DFT results

According to PBE+U, GdCu8As2P3 (Pmmn, orthorhombic) has a conventional cell volume (Z = 2) of 426.4 Å³ and a volume per atom of 15.23 Å³. At the r²SCAN level, sodium gallate (I-42d, tetragonal) shows a cell volume (16 atoms) of 205.9 Å³. At the PET-OMat-S (machine-learned potential) level, Fe3Co2Ni (P4/mmm) shows a cell volume V (Z = 1) of 68.76 Å³. According to rev-vdW-DF2, HfZr2Se3S3 (P1) has a unit cell volume of 213.7 Å³ and a number of formula units Z of 1. According to r²SCAN, V4MnSi3 (I4/mcm) has a volume of the unit cell (Z = 4) of 405.4 Å³. At the PET-OMat-S (machine-learned potential) level, Cu2Al7 (P-31m, trigonal) shows a unit-cell volume (Z = 1) of 136.1 Å³. According to HSE, Ba4N2HBr (R-3m, rhombohedral) has a unit-cell volume (hexagonal axes) of 637.6 Å³ and a number of formula units Z of 3. At the r2SCAN+rVV10 level, Rh3Bi2S2 (C2/m) shows a cell volume V of 548.2 Å³ and a number of formula units Z of 4. According to LDA, LiYMo3O8 (P3m1, trigonal) has a cell volume V of 144.4 Å³ and a number of atoms in the cell of 13. At the PET-OMat-S (machine-learned potential) level, ordered CdSe0.2Te0.8 (C2/m, monoclinic) shows a volume of the unit cell (20 atoms) of 559.7 Å³ and a volume per atom of 27.99 Å³. According to r²SCAN, MgCd2Se3 (P3m1, trigonal) has a unit cell volume (Z = 1) of 167.9 Å³. At the GGA-PBEsol level, ordered CuCo4In2.5Ga0.5 (I4/mmm, tetragonal) shows a conventional cell volume of 424.6 Å³, a number of atoms in the cell of 32 and a volume per atom of 13.27 Å³. According to r²SCAN, InGa2AsSb2 (P3m1, trigonal) has a unit cell volume (Z = 1) of 173.5 Å³ and a volume per atom of 28.91 Å³. According to r²SCAN, Ag7In2Sn2 (C2/m) has a conventional cell volume of 463.1 Å³ and a number of formula units Z of 2. At the LDA level, ordered CdSnP0.5As1.5 (C2, monoclinic) shows a unit cell volume (16 atoms) of 422.6 Å³ and a volume per atom of 26.41 Å³. According to r²SCAN, PtCuAl6 (P4/mmm, tetragonal) has a unit cell volume (8 atoms) of 117.7 Å³. According to LDA, ScAl3C3 (P63/mmc, hexagonal) has a cell volume V (14 atoms) of 155.3 Å³ and a volume per atom of 11.09 Å³. At the r²SCAN level, Li2PoO3 (C2/c, monoclinic) shows a volume of the unit cell of 277.4 Å³ and a number of atoms in the cell of 24. At the r2SCAN+rVV10 level, Ba4P2O (I4/mmm) shows a unit cell volume (14 atoms) of 438.5 Å³. At the r2SCANh level, Ba7NiNb16O48 (P1, triclinic) shows a conventional cell volume of 994.3 Å³, a number of atoms in the cell of 72 and a volume per atom of 13.81 Å³. At the BLYP level, GdFeO3-type barium zirconium sulfide shows a volume of the unit cell of 529.8 Å³ and a number of formula units Z of 4. According to r²SCAN, TlI-type silver chloride (Cmcm, orthorhombic) has a cell volume of 163.3 Å³ and a number of atoms in the cell of 8. According to GGA-PBEsol, TaSb (P-6m2, hexagonal) has a unit cell volume (Z = 1) of 41.00 Å³. At the r²SCAN level, PtCd2Ga (P63/mmc) shows a cell volume of 148.3 Å³, a number of atoms in the cell of 8 and a volume per atom of 18.54 Å³.